PBEsol predicts that Cd2BeS3 (space group Cmc21, No. 36) has a conventional cell volume of 491.0 Å³ and a number of formula units Z of 4. r2SCAN gives Fe3Co3Ni2 (space group Immm) a conventional cell volume (Z = 2) of 179.2 Å³. r2SCAN+rVV10 gives CdI2 (space group R-3m, No. 166) a conventional cell volume (hexagonal axes, 18 atoms) of 646.1 Å³. r2SCAN predicts that NbAl3Li4O8 (space group P63/mmc, No. 194) has a conventional cell volume of 270.1 Å³ and a number of formula units Z of 2. PBEsol predicts that PuTl3 (space group Pm-3m) has a conventional cell volume of 102.8 Å³, a number of formula units Z of 1 and a volume per atom of 25.71 Å³. r2SCAN predicts that Fe4Sr2Ba2O11 (space group P4/mmm, No. 123) has a conventional cell volume of 238.6 Å³, a number of formula units Z of 1 and a volume per atom of 12.56 Å³. PET-OMAD-S (machine-learned potential) predicts that BeCdSn2P4 (space group I-4) has a conventional cell volume of 353.7 Å³ and a number of atoms in the cell of 16. RPBE predicts that LiH3Se2O6 (space group Pc, No. 7) (remark: it relaxed far from the starting structure) has a conventional cell volume (Z = 2) of 435.8 Å³. PBE gives GeSiO4 (space group C2, No. 5) a conventional cell volume (24 atoms) of 381.9 Å³. HSE06 gives Zn4SSeTe2 (space group R3m) a conventional cell volume (hexagonal axes) of 604.6 Å³, a number of atoms in the cell of 24 and a volume per atom of 25.19 Å³. r2SCAN+D3(BJ) predicts that Hf2ZrNbN4 (space group Pmmm) has a conventional cell volume (Z = 1) of 91.03 Å³. MACE-MPA-0 (machine-learned potential) gives Sn (space group Pm-3m, No. 221) a conventional cell volume of 29.20 Å³ and a number of atoms in the cell of 1.